Calculations on Mn2CoPo3 (space group P63/mmc) with r2SCAN yield a maximum on-site magnetic moment of 4.40 μB, a net magnetization of 0.85 T, a spin polarization ratio at the Fermi energy (absolute value) of 96 % and an energy gain of the FM state over the most stable alternative spin configuration of 22 meV per magnetic atom.
Calculations on tetragonal MnIr(101) on an orthorhombic Cu3Sn(100) substrate with r2SCAN+rVV10 yield a work per unit area to separate the interface into two free surfaces of 3.62 J m-2, a minimum distance across the interface d_min of 2.64 angstrom and a work function of MnIr minus that of Cu3Sn of 0.134 eV.
Calculations on the point defect Va_Mg^{0} in layered hexagonal MgMoN2 (under magnesium-rich conditions) with r2SCAN yield an unrelaxed defect formation energy of 2.85 eV and a change in total magnetic moment of 0.0 μB.
With r2SCAN+rVV10, we obtain for BiIn4Te3 (space group I4/mmm) (wavelength: 633, thickness: 10) a CIE b* of -7, a chroma in the L*a*b* color space of 7, a solar absorptivity of a planar surface of 40 %, a daylight transmittance at a film thickness of 10 nm of 20 %, a bandwidth of hyperbolic dispersion of 0.00 eV and a reflectivity difference ΔR between polarisations at λ = 633 nm of 1 points.
Calculations on Er3Pd20P6 (space group Fm-3m) with r2SCAN yield an elastic stiffness constant C11 of 238 GPa, an elastic stiffness constant C12 of 134 GPa and an elastic stiffness constant C44 of 33.2 GPa.
With r2SCAN, we obtain for the (110) face of chalcopyrite ZnSnP2 (top layer P, then ZnSn) a displacement of surface phosphorus atoms away from the middle of the slab of 0.08 angstrom.
With r2SCAN, we obtain for the point defect Va_Ag^{0} in Ag2HgGeTe2S2 (space group P1) (under silver-rich conditions) an energy of formation of 0.49 eV.
Calculations on SrPdAu4 (space group P-6m2) with r2SCAN yield a DOS at EF with SOC of 0.27 per eV per atom.
Calculations on CrRh (space group P4/mmm) with HSE12 yield a K0 of 302 GPa.
Calculations on In substituting for Ga (9-fold site) in CaNiGa6 (space group P4/mmm) (1 in 24) with HISS yield a mean density of states in a window of roughly ±0.4 eV centred on EF of 0.217 states/eV per atom.
Calculations on AgZn2InSe4 (space group I-42m) (-4.5% equibiaxial strain in (001)) with PBEsol (remark: without LO-TO splitting) yield a highest Γ-point phonon frequency of 227 1/cm.
Calculations on Rh6ZnGaSn4 (space group P6/mmm) (lattice parameters set to Co6ZnGaSn4 values) with r2SCAN yield a lowest Γ-point phonon frequency excluding acoustic modes (imaginary reported as negative) of -79.35 1/cm.
With r2SCAN, we obtain for Li5NCl2 (space group R-3m) a nitrogen 2p occupation number per atom of 5.0, an occupied N 2p band center relative to the valence band maximum of -1.05 eV, a chlorine 3p occupation number per atom of 5.7 and an occupied Cl 3p band center relative to the valence band maximum of -5.50 eV.
With r2SCAN, we obtain for orthorhombic LuAlO3 (300 K) a κL,a of 10 W m⁻¹ K⁻¹, a κph ∥ b of 12 W m⁻¹ K⁻¹ and a c-axis lattice thermal conductivity of 12 W m⁻¹ K⁻¹. In the lab, LuAlO3 (Pnma) shows a thermal conductivity of 11 W/(m K) (perovskite, single crystal, undoped, approximate literature average) and a thermal conductivity of 11 W/(m K) (perovskite, 298 K, undoped, average of literature values).
With r2SCAN+U shifted to the HSE06 gap, we obtain for LiMn2O4 (space group C2/m) a calculated optical absorption onset relative to Eg of 0.37 eV, a photon energy hν at the 10 per micron onset of direct absorption of 2.89 eV, an α at 589 nm (direct transitions only) of 0.00 per μm and a theoretical maximum power conversion efficiency of a 0.5 μm thick solar cell from direct absorption of 10.9 %.
Calculations on NbRhPtZn (space group I-4m2) with r2SCAN yield a ρλ figure of merit along the worst transport axis of 34.8 ×10⁻¹⁶ Ω m².
With r2SCAN, we obtain for La2MnGa6 (space group Fm-3m) a calculated energy gap of 0.00 eV.
With r2SCAN, we obtain for Ba4Ag3Sn (space group Pmm2) an unscreened Drude plasma frequency ħω_p of 2.27 eV, a minimum unscreened plasma energy over polarizations of 1.38 eV, a first (lowest) plasmon energy of 7.89 eV, a negative of the ratio of the real to the imaginary part of the permittivity at 633 nm of 0.34, a solar-weighted absorptance of an optically thick sample of 49 % and a T_lum (film thickness 10 nm) of 45 %.
With r2SCAN+rVV10 with HSE06 band edges, we obtain for monolayer CaFI stacked on monolayer MoSi2N4 a conduction band offset (CaFI relative to MoSi2N4) of 1.77 eV.
Calculations on ordered MgSe0.75S0.25 (space group Pm-3m) with PBEsol yield a volume of 19.5 Å³/atom.
Calculations on CsCl-type PdZn with r2SCAN yield a DOS at the Fermi level of 0.39 per eV per atom.
Calculations on Sc2Ag2CrW3O16 (space group P-4m2) with PBEsol (remark: doubtful: the cell and its end members may not have kept one structure) yield an enthalpy of mixing ΔH_mix from the I-4m2 end members ScAgCr2O8 and ScAgW2O8 of -18.03 meV atom⁻¹.
Calculations on Cs2TlScI6 (space group R-3) with r2SCAN+rVV10 yield a cesium 5p occupation number per atom of 6.0, an occupied Cs 5p band center relative to the valence band maximum of -7.51 eV, a thallium 6s occupation number per atom of 2.0, an occupied Tl 6s band center relative to the valence band maximum of -3.81 eV, a thallium 6p occupation number per atom of 1.0 and a scandium 3d occupation number per atom of 1.6.
With r2SCAN, we obtain for ZnGa3ON3 (space group P1) an elastic stiffness constant C11 of 313 GPa, an elastic stiffness constant C12 of 131 GPa, an elastic stiffness constant C13 of 97.5 GPa, an elastic stiffness constant C22 of 312 GPa, an elastic stiffness constant C23 of 97.1 GPa and an elastic stiffness constant C33 of 347 GPa.